Ge3Hf3N8 (R3) by PET-OMat-S (machine-learned potential) -> unit cell volume (hexagonal axes) 573.1 Å³, number of atoms in the cell 42, volume per atom 13.65 Å³
YNiBi (P63/mmc) by LDA -> unit cell volume (6 atoms) 124.6 Å³
BrCaPSr (R3m) by PBEsol -> unit cell volume (hexagonal axes, 12 atoms) 342.6 Å³
epsilon-HfH2 (I4/mmm) by SevenNet-l3i5 (machine-learned potential) -> unit cell volume (Z = 2) 52.09 Å³
Cd5STe4 (R3m) by PBEsol -> unit cell volume (hexagonal axes) 966.7 Å³, number of formula units Z 3
BrLaS (P-62m) by r2SCAN -> unit cell volume (9 atoms) 235.3 Å³, volume per atom 26.15 Å³
Fe8Mo (I4/mmm) by PBEsol -> unit cell volume (Z = 2) 192.8 Å³
BeN3Re (C2/m) by r2SCAN -> unit cell volume (20 atoms) 453.6 Å³, volume per atom 22.68 Å³
Hf2N2Ti (R3m) by r2SCAN -> unit cell volume (hexagonal axes, 15 atoms) 196.8 Å³, volume per atom 13.12 Å³
MnZnP (P4/nmm) by r2SCAN+rVV10 -> unit cell volume 84.00 Å³, number of formula units Z 2
AgF4Rb2 (I4/mmm) by r2SCAN -> unit cell volume (14 atoms) 266.0 Å³
chalcopyrite P2SiZn by BLYP -> unit cell volume (Z = 4) 324.2 Å³
NiTa2O6 (Cmmm) by r2SCAN (remark: not the ground state) -> unit cell volume 408.8 Å³, number of atoms in the cell 36
Mg2O5Zn3 (C2) by SCAN+rVV10 -> unit cell volume 233.7 Å³, number of formula units Z 2, volume per atom 11.69 Å³
GeMoPd (P-62m) by PET-OMat-S (machine-learned potential) -> unit cell volume (Z = 3) 139.0 Å³
LuZn4 (I4/mmm) by PBEsol -> unit cell volume 162.5 Å³, number of atoms in the cell 10
BiClNb (P3m1) by vdW-DF2 -> unit cell volume 80.13 Å³, number of atoms in the cell 3
N4Sc2Zn3 (P63/mmc) by r2SCAN -> unit cell volume (Z = 2) 205.0 Å³, volume per atom 11.39 Å³
AsBaO6Te (P312) by r2SCAN -> unit cell volume (9 atoms) 137.6 Å³
CsAuCdTe2 (Cmme) by PBEsol -> unit cell volume (Z = 4) 705.9 Å³, volume per atom 35.29 Å³
Br6K3P (Fm-3m) by vdW-DF-cx -> unit cell volume 1365 Å³, number of atoms in the cell 40
CuLaOSe (P4/nmm) by vdW-DF-C09 -> unit cell volume (Z = 2) 141.9 Å³
Ba2Mg2Al5Ga (C222) by PBEsol (remark: doubtful: it relaxed to a cell whose proportions differ from the given one's by over 8%) -> unit cell volume 484.4 Å³, number of formula units Z 2
Mg2CdPI2Cl (P4/mmm) by PET-OMAD-S (machine-learned potential) -> unit cell volume (7 atoms) 180.2 Å³